formula, symmetry, case, theory, remark, result
β-Si3N4, P63/m, C on N's site next to P on Si's site, HSE06 hybrid DFT, -, E_bind for (C_N–P_Si) (q = +2) formed from C_N (q = +1) + P_Si (q = +1) (energy cost of separating the pair) -0.29 eV; E_bind for (C_N–P_Si) (q = +1) formed from C_N (q = 0) + P_Si (q = +1) (energy cost of separating the pair) 0.48 eV; E_bind for (C_N–P_Si) (q = 0) formed from C_N (q = -1) + P_Si (q = +1) (energy cost of separating the pair) 1.52 eV; E_bind for (C_N–P_Si) (q = -2) formed from C_N (q = -1) + P_Si (q = -1) (energy cost of separating the pair) -0.07 eV
c-boron nitride, -, Mg incorporated on the B sublattice neighboring Mg incorporated on the B sublattice, r2SCAN meta-GGA, -, E_bind for (Mg_B–Mg_B) (q = 0) formed from Mg_B (q = 0) + Mg_B (q = 0) (energy cost of separating the pair) 0.36 eV; E_bind for (Mg_B–Mg_B) (q = -1) formed from Mg_B (q = -1) + Mg_B (q = 0) (energy cost of separating the pair) 0.31 eV; E_bind for (Mg_B–Mg_B) (q = -2) formed from Mg_B (q = -1) + Mg_B (q = -1) (energy cost of separating the pair) -0.81 eV
cubic yttrium(III) oxide, "Ia-3, cubic", Ge incorporated on the Y sublattice neighboring Ge incorporated on the Y sublattice, HSE06 hybrid DFT, -, E_bind for Fermi level at the host's own trapped hole's level (energy cost of separating the pair) 0.41 eV; E_bind for EF at midgap (energy cost of separating the pair) 0.41 eV; E_bind for neutral defects (energy cost of separating the pair) 2.25 eV
CaF2, Fm-3m, interstitial H next to interstitial H, r2SCAN meta-GGA, -, E_bind for (H_i–H_i) (q = +2) formed from H_i (q = +1) + H_i (q = +1) (energy cost of separating the pair) -0.46 eV; E_bind for (H_i–H_i) (q = 0) formed from H_i (q = -1) + H_i (q = +1) (energy cost of separating the pair) 3.85 eV; E_bind for (H_i–H_i) (q = -2) formed from H_i (q = -1) + H_i (q = -1) (energy cost of separating the pair) -0.16 eV
alpha-quartz silicon dioxide, -, Mg incorporated on the Si sublattice neighboring a vacant O site, HSE06 hybrid DFT, the host may rearrange around Mg_Si–v_O(+2); a lower state of Mg_Si–v_O(+2) may be missing; Mg_Si–v_O(+2) may not be converged; the host may rearrange around Mg_Si(+1); a lower state of Mg_Si(+1) may be missing, E_bind for EF at the VBM (energy cost of separating the pair) 1.70 eV
hexagonal lanthanum(III) oxide, -, Y incorporated on the La sublattice neighboring an O interstitial, HSE06 hybrid DFT, -, E_bind for EF at midgap (energy cost of separating the pair) 0.22 eV; E_bind for neutral defects (energy cost of separating the pair) 0.24 eV
hafnium dioxide (HfO2), "Pca21, orthorhombic", Al incorporated on the Hf sublattice neighboring a H interstitial, PBE0, -, E_bind for (Al_Hf–H_i) (q = +1) formed from Al_Hf (q = 0) + H_i (q = +1) (energy cost of separating the pair) 0.30 eV; E_bind for (Al_Hf–H_i) (q = 0) formed from Al_Hf (q = -1) + H_i (q = +1) (energy cost of separating the pair) 0.83 eV; E_bind for (Al_Hf–H_i) (q = -2) formed from Al_Hf (q = -1) + H_i (q = -1) (energy cost of separating the pair) -0.02 eV
monoclinic zirconium oxide, -, Cl incorporated on the O sublattice neighboring La incorporated on the Zr sublattice, r2SCAN meta-GGA, -, E_bind for (Cl_O–La_Zr) (q = +2) formed from Cl_O (q = +2) + La_Zr (q = 0) (energy cost of separating the pair) 0.70 eV; E_bind for (Cl_O–La_Zr) (q = 0) formed from Cl_O (q = +1) + La_Zr (q = -1) (energy cost of separating the pair) 0.67 eV; E_bind for (Cl_O–La_Zr) (q = -1) formed from Cl_O (q = 0) + La_Zr (q = -1) (energy cost of separating the pair) 0.60 eV
α-quartz GeO2, P3121, P on Ge's site next to Si on Ge's site, r2SCAN meta-GGA, -, E_bind for (P_Ge–Si_Ge) (q = +1) formed from P_Ge (q = +1) + Si_Ge (q = 0) (energy cost of separating the pair) -0.04 eV
indium gallium zinc oxide (InGaZnO4), "P2/m, monoclinic", "F incorporated on the O sublattice neighboring Sn incorporated on the In sublattice, alloy in an ordered configuration", PBE0, -, E_bind for (F_O–Sn_In) (q = +2) formed from F_O (q = +1) + Sn_In (q = +1) (energy cost of separating the pair) -0.55 eV
alpha-aluminium oxide, -, La incorporated on the Al sublattice neighboring Ti incorporated on the Al sublattice, PBE0, -, E_bind for (La_Al–Ti_Al) (q = +3) formed from La_Al (q = +2) + Ti_Al (q = +1) (energy cost of separating the pair) -0.28 eV; E_bind for (La_Al–Ti_Al) (q = +2) formed from La_Al (q = +1) + Ti_Al (q = +1) (energy cost of separating the pair) 0.01 eV; E_bind for (La_Al–Ti_Al) (q = +1) formed from La_Al (q = 0) + Ti_Al (q = +1) (energy cost of separating the pair) 0.33 eV; E_bind for (La_Al–Ti_Al) (q = 0) formed from La_Al (q = 0) + Ti_Al (q = 0) (energy cost of separating the pair) 0.15 eV; E_bind for (La_Al–Ti_Al) (q = -1) formed from La_Al (q = 0) + Ti_Al (q = -1) (energy cost of separating the pair) 0.24 eV
2H-molybdenum(IV) sulfide, -, vacant Mo site neighboring a vacant S site, HSE06 hybrid DFT, a lower state of v_Mo–v_S(-1) may be missing, E_bind for EF at midgap (energy cost of separating the pair) 2.24 eV
diamond cubic Si, Fd-3m, Zn on Si's site next to a vacancy of Si, r2SCAN meta-GGA, -, E_bind for (Zn_Si–Va_Si) (q = 0) formed from Zn_Si (q = 0) + Va_Si (q = 0) (energy cost of separating the pair) 2.18 eV; E_bind for (Zn_Si–Va_Si) (q = -1) formed from Zn_Si (q = -1) + Va_Si (q = 0) (energy cost of separating the pair) 1.85 eV; E_bind for (Zn_Si–Va_Si) (q = -2) formed from Zn_Si (q = -2) + Va_Si (q = 0) (energy cost of separating the pair) 1.54 eV
4H-carborundum, -, O incorporated on the C sublattice neighboring a vacant Si site, r2SCAN meta-GGA, v_Si can rearrange into a lower defect, E_bind for (O_C–Va_Si) (q = +1) formed from O_C (q = +2) + Va_Si (q = -1) (energy cost of separating the pair) 3.37 eV; E_bind for (O_C–Va_Si) (q = 0) formed from O_C (q = +1) + Va_Si (q = -1) (energy cost of separating the pair) 4.45 eV; E_bind for (O_C–Va_Si) (q = -1) formed from O_C (q = 0) + Va_Si (q = -1) (energy cost of separating the pair) 4.80 eV; E_bind for (O_C–Va_Si) (q = -2) formed from O_C (q = 0) + Va_Si (q = -2) (energy cost of separating the pair) 4.85 eV
aluminium nitride (AlN), -, Ga incorporated on the Al sublattice neighboring Si incorporated on the Al sublattice, HSE06 hybrid DFT, -, E_bind for (Ga_Al–Si_Al) (q = +1) formed from Ga_Al (q = 0) + Si_Al (q = +1) (energy cost of separating the pair) 0.03 eV; E_bind for (Ga_Al–Si_Al) (q = -1) formed from Ga_Al (q = 0) + Si_Al (q = -1) (energy cost of separating the pair) 0.27 eV
bixbyite indium sesquioxide, -, C incorporated on the O sublattice neighboring a vacant O site, PBE0, C_O–v_O(+8) may not be converged; the host may rearrange around C_O–v_O(+8); C_O(+6) may not be converged, E_bind for (C_O–Va_O) (q = +8) formed from C_O (q = +6) + Va_O (q = +2) (energy cost of separating the pair) -2.73 eV